{"compound": "RbCuFeO2", "space_group": "C2/m", "method": "PBE+U", "unit cell volume [Å³]": 384.4, "number of atoms in the cell": 20}
{"compound": "ZrTi2N3", "space_group": "P-3m1, #164", "method": "r²SCAN", "unit cell volume [Å³]": 62.06, "number of atoms in the cell": 6, "volume per atom [Å³]": 10.34}
{"compound": "LaAuGe2", "space_group": "R-3m", "method": "HSE", "unit cell volume (hexagonal axes, 12 atoms) [Å³]": 261.9}
{"compound": "ZrGeSi", "space_group": "F222, #22", "method": "r²SCAN", "unit cell volume [Å³]": 415.8, "number of atoms in the cell": 24, "volume per atom [Å³]": 17.32}
{"compound": "AgPO2", "space_group": "Pm, #6", "method": "DFT-LDA", "unit cell volume (Z = 1) [Å³]": 55.68}
{"compound": "Er5Ni2Bi", "space_group": "I4/mcm, #140", "method": "GGA-PBE", "unit cell volume (Z = 4) [Å³]": 778.2, "volume per atom [Å³]": 24.32}
{"compound": "Ga2AlN3", "space_group": "P3m1, #156", "method": "PET-OMat-S (machine-learned potential)", "unit cell volume (Z = 2) [Å³]": 136.5}
{"compound": "Lu2O2Se", "space_group": "P6_3/mmc, #194", "method": "r2SCAN+rVV10", "unit cell volume (20 atoms) [Å³]": 320.6}
{"compound": "TaNbC2", "space_group": "P4/mmm", "method": "GGA-PBE", "unit cell volume [Å³]": 44.97, "number of atoms in the cell": 4}
{"compound": "LaSc3N4", "space_group": "I4/mmm, #139", "method": "PET-OMAD-S (machine-learned potential)", "unit cell volume [Å³]": 209.0, "number of formula units Z": 2}
{"compound": "TiNbSi", "space_group": "P4/nmm, #129", "method": "GGA-PBEsol", "unit cell volume (Z = 2) [Å³]": 96.72, "volume per atom [Å³]": 16.12}
{"compound": "CuAl4", "space_group": "R-3m, #166", "method": "r2SCAN+D3(BJ)", "unit cell volume (hexagonal axes, 15 atoms) [Å³]": 219.6, "volume per atom [Å³]": 14.64}
{"compound": "InAl5Sb6", "space_group": "Pm, #6", "method": "r²SCAN", "unit cell volume [Å³]": 364.9, "number of atoms in the cell": 12, "volume per atom [Å³]": 30.41}
{"compound": "Mn2CoO6", "space_group": "C2/m, #12", "method": "rVV10", "remark": "not the ground state", "unit cell volume (18 atoms) [Å³]": 188.4}
{"compound": "NbSSe", "space_group": "R3m, #160", "method": "PBE+D3(BJ)", "unit cell volume (hexagonal axes) [Å³]": 176.5, "number of atoms in the cell": 9, "volume per atom [Å³]": 19.61}
{"compound": "BiPaO4", "space_group": "I4_1/amd, #141", "method": "GGA-PBEsol", "unit cell volume [Å³]": 323.0, "number of formula units Z": 4}
{"compound": "Chevrel-type CdMo6S8", "method": "r²SCAN", "unit cell volume (hexagonal axes, Z = 3) [Å³]": 831.6}
{"compound": "Fe2Zn", "space_group": "Cmcm", "method": "r²SCAN", "unit cell volume (Z = 4) [Å³]": 145.7}
{"compound": "Li2MgHfO4", "space_group": "I-4m2, #119", "method": "r2SCANh", "unit cell volume (Z = 2) [Å³]": 155.8}
{"compound": "Co4Mn11O24", "space_group": "Cm, #8", "method": "r2SCAN+U", "unit cell volume [Å³]": 805.0, "number of atoms in the cell": 78}
{"compound": "Ta2O5", "space_group": "C2/m, #12", "method": "SevenNet-l3i5 (machine-learned potential)", "unit cell volume [Å³]": 260.5, "number of atoms in the cell": 14, "volume per atom [Å³]": 18.61}
{"compound": "HfFe5", "space_group": "F-43m, #216", "method": "r²SCAN", "unit cell volume (24 atoms) [Å³]": 319.9}
{"compound": "V", "space_group": "Fddd, #70", "method": "HSE", "unit cell volume (8 atoms) [Å³]": 106.0}
{"compound": "InBi3Te4", "space_group": "I4/mmm, #139", "method": "r2SCAN+D4", "unit cell volume [Å³]": 526.8, "number of atoms in the cell": 16}
{"compound": "AgCuMn2As2", "space_group": "Pmm2", "method": "GGA-PBEsol", "unit cell volume (Z = 1) [Å³]": 89.35}
{"compound": "Sb2Te2S", "space_group": "Pnma, #62", "method": "r2SCAN+rVV10", "unit cell volume [Å³]": 599.8, "number of atoms in the cell": 20, "volume per atom [Å³]": 29.99}
{"compound": "MgIn5O8", "space_group": "F-43m, #216", "method": "GGA-PBEsol", "unit cell volume [Å³]": 758.7, "number of formula units Z": 4}
{"compound": "WMoN2", "space_group": "P3m1", "method": "PET-MAD-S 1.6 (machine-learned potential)", "unit cell volume (4 atoms) [Å³]": 47.28}
{"compound": "ZrS2", "space_group": "P2_1/c, #14", "method": "PET-MAD-S 1.6 (machine-learned potential)", "unit cell volume (12 atoms) [Å³]": 251.0}
{"compound": "ordered Al0.25Ga0.75As", "space_group": "Pm, #6", "method": "PET-OMAD-S (machine-learned potential)", "unit cell volume (8 atoms) [Å³]": 182.2}
{"compound": "Ti5Ir", "space_group": "Cmmm, #65", "method": "GGA-PBEsol", "unit cell volume [Å³]": 188.3, "number of atoms in the cell": 12}
{"compound": "ScGe3Te6", "space_group": "P21/m", "method": "r2SCAN+rVV10", "unit cell volume [Å³]": 583.8, "number of atoms in the cell": 20, "volume per atom [Å³]": 29.19}